Task: estimate the PET-OMat, by thermodynamic integration result for Ca5P3 (P6_3/mcm).
Answer: melting point predicted by a universal machine-learning interatomic potential 1498 K, latent heat of fusion (universal MLIP) 100.8 kJ/mol and solid-to-liquid volume change predicted by a foundation-model potential 10.4 %

Q: What does PET-MAD, by thermodynamic integration give for Ti5SiSb3 (P6_3/mcm)?
A: The melting point predicted by a universal machine-learning interatomic potential is 1743 K, the latent heat of fusion (universal MLIP) is 198.0 kJ/mol and the solid-to-liquid volume change predicted by a foundation-model potential is 9.3 %.

Q: What does PET-MAD, by thermodynamic integration give for 3R-CaSi2 (R-3m)?
A: The melting point predicted by a universal machine-learning interatomic potential is 1200 K, the latent heat of fusion (universal MLIP) is 60.3 kJ/mol and the solid-to-liquid volume change predicted by a foundation-model potential is 0.6 %.
In experiments on CaSi2 (hexagonal, R-3m), the melting point is 1040 °C.

Q: What does PET-MAD, by thermodynamic integration give for Li15Au4 (I-43d)?
A: The melting point predicted by a universal machine-learning interatomic potential is 581 K, the latent heat of fusion (universal MLIP) is 104 kJ/mol and the solid-to-liquid volume change predicted by a foundation-model potential is 5.1 %.